Computed values

We ran HSE06 + spin-orbit coupling on electrons in GaSiTe in R-3m and found that its peak relaxation-time-normalized power factor at room temperature with S at least 100 μV K⁻¹ in absolute value is 13 ×10¹⁰ W/(m K² s) and its peak relaxation-time-normalized power factor at 600 K with S at least 100 μV K⁻¹ in absolute value is 43 ×10¹⁰ W/(m K² s).
When electrons as charge carriers in ZnSrAsF in P4/nmm is calculated with HSE06 + spin-orbit coupling, the peak relaxation-time-normalized power factor at 900 K with S at least 100 μV K⁻¹ in absolute value is 18 ×10¹⁰ W/(m K² s).
When hole carriers in CsSiP2O7F in P2_1 is calculated with HSE06 + spin-orbit coupling (remark: The holes are so heavy that they may hop rather than move in bands, which the calculation assumes), the highest power factor normalised by the relaxation time at room temperature is 9.0 ×10¹⁰ W/(m K² s), the highest power factor normalised by the relaxation time at 600 K is 12 ×10¹⁰ W/(m K² s) and the highest power factor normalised by the relaxation time at 900 K is 12 ×10¹⁰ W/(m K² s).
We ran r2SCAN + spin-orbit coupling on holes in CdBeS2 in Pmc21 and found that its peak relaxation-time-normalized power factor at 600 K with S at least 100 μV K⁻¹ in absolute value is 17 ×10¹⁰ W/(m K² s).
We ran HSE06 + spin-orbit coupling on electrons as charge carriers in 2H-InAgO2 and found that its highest power factor normalised by the relaxation time at room temperature is 2.4 ×10¹⁰ W/(m K² s), its highest power factor normalised by the relaxation time at 600 K is 6.7 ×10¹⁰ W/(m K² s) and its highest power factor normalised by the relaxation time at 900 K is 13 ×10¹⁰ W/(m K² s).
When electrons in CaZnGe in P63/mmc is calculated with r2SCAN + spin-orbit coupling (remark: The undoped crystal's own electrons and holes change the coefficient by 10 μV/K or more up to 10²¹ per cm³ at 300 K, up to 10²¹ at 600 K and up to 10²¹ at 900 K, and the second set's often at heavier doping and lower temperature too. Those values hang on the overlap, and on giving electrons and holes the same relaxation time. r2SCAN can close a real gap. HSE06 gives these bands no gap), the highest power factor normalised by the relaxation time at room temperature is 22 ×10¹⁰ W/(m K² s), the highest power factor normalised by the relaxation time at 600 K is 58 ×10¹⁰ W/(m K² s) and the highest power factor normalised by the relaxation time at 900 K is 74 ×10¹⁰ W/(m K² s).
We ran r2SCAN + spin-orbit coupling on hole carriers in Ga2ZnTe3S in P1 and found that its highest power factor normalised by the relaxation time at room temperature is 10 ×10¹⁰ W/(m K² s), its highest power factor normalised by the relaxation time at 600 K is 31 ×10¹⁰ W/(m K² s) and its highest power factor normalised by the relaxation time at 900 K is 49 ×10¹⁰ W/(m K² s).
When holes in ZrRhBi in F-43m is calculated with r2SCAN + spin-orbit coupling (remark: The undoped crystal's own electrons and holes change the coefficient by 10 μV/K or more up to 10¹⁸ per cm³ at 900 K, and the second set's often at heavier doping and lower temperature too. Those values hang on the gap, and on giving electrons and holes the same relaxation time. HSE06 gives these bands a gap of 1.25 eV), the peak relaxation-time-normalized power factor at 600 K with S at least 100 μV K⁻¹ in absolute value is 29 ×10¹⁰ W/(m K² s).
When electrons as charge carriers in MgNaRbP2O7 in Cmc2_1 is calculated with r2SCAN + spin-orbit coupling, the highest power factor normalised by the relaxation time at room temperature is 3.1 ×10¹⁰ W/(m K² s), the highest power factor normalised by the relaxation time at 600 K is 8.6 ×10¹⁰ W/(m K² s) and the highest power factor normalised by the relaxation time at 900 K is 16 ×10¹⁰ W/(m K² s).
We ran r2SCAN + spin-orbit coupling on hole carriers in sodalite-type Al6Ca4O12S in I-43m (remark: The holes are so heavy that they may hop rather than move in bands, which the calculation assumes) and found that its highest power factor normalised by the relaxation time at room temperature is 0.34 ×10¹⁰ W/(m K² s), its highest power factor normalised by the relaxation time at 600 K is 0.21 ×10¹⁰ W/(m K² s) and its highest power factor normalised by the relaxation time at 900 K is 0.15 ×10¹⁰ W/(m K² s).
When electrons as charge carriers in BiLaF6 in Amm2 is calculated with HSE06 + spin-orbit coupling, the highest power factor normalised by the relaxation time at room temperature is 6.8 ×10¹⁰ W/(m K² s), the highest power factor normalised by the relaxation time at 600 K is 16 ×10¹⁰ W/(m K² s) and the highest power factor normalised by the relaxation time at 900 K is 26 ×10¹⁰ W/(m K² s).
We ran HSE06 + spin-orbit coupling on electrons as charge carriers in BeMgTe2 in I-42d and found that its peak relaxation-time-normalized power factor at room temperature with S at least 100 μV K⁻¹ in absolute value is 2.6 ×10¹⁰ W/(m K² s) and its peak relaxation-time-normalized power factor at 600 K with S at least 100 μV K⁻¹ in absolute value is 14 ×10¹⁰ W/(m K² s).
We ran r2SCAN + spin-orbit coupling on hole carriers in monazite-type CaSeO4 in P2_1/c (remark: The holes are so heavy that they may hop rather than move in bands, which the calculation assumes) and found that its highest power factor normalised by the relaxation time at room temperature is 8.3 ×10¹⁰ W/(m K² s), its highest power factor normalised by the relaxation time at 600 K is 11 ×10¹⁰ W/(m K² s) and its highest power factor normalised by the relaxation time at 900 K is 11 ×10¹⁰ W/(m K² s).
We ran r2SCAN + spin-orbit coupling on hole carriers in SrCsCl3 in P4/mbm and found that its highest power factor normalised by the relaxation time at room temperature is 11 ×10¹⁰ W/(m K² s), its highest power factor normalised by the relaxation time at 600 K is 18 ×10¹⁰ W/(m K² s) and its highest power factor normalised by the relaxation time at 900 K is 19 ×10¹⁰ W/(m K² s).
We ran r2SCAN + spin-orbit coupling on electrons as charge carriers in Be2Si2As3P in C2 and found that its highest power factor normalised by the relaxation time at room temperature is 8.4 ×10¹⁰ W/(m K² s), its highest power factor normalised by the relaxation time at 600 K is 30 ×10¹⁰ W/(m K² s) and its highest power factor normalised by the relaxation time at 900 K is 60 ×10¹⁰ W/(m K² s).
When electrons as charge carriers in HgCu2GeSe3S in Cm is calculated with r2SCAN + spin-orbit coupling (remark: The undoped crystal's own electrons and holes change the coefficient by 10 μV/K or more up to 10¹⁸ per cm³ at 300 K, up to 10¹⁹ at 600 K and up to 10¹⁹ at 900 K, and the second set's often at heavier doping and lower temperature too. Those values hang on the gap, and on giving electrons and holes the same relaxation time. r2SCAN usually makes a gap too narrow. HSE06 gives these bands a gap of 0.58 eV), the highest power factor normalised by the relaxation time at room temperature is 3.5 ×10¹⁰ W/(m K² s), the highest power factor normalised by the relaxation time at 600 K is 12 ×10¹⁰ W/(m K² s) and the highest power factor normalised by the relaxation time at 900 K is 23 ×10¹⁰ W/(m K² s).